* LaRu$_2$Zn$_3$ (P6/mmm): r2SCAN occupation n_3d per Zn atom 9.9, centre of gravity of the occupied Zn 3d states with respect to the Fermi energy -7.30 eV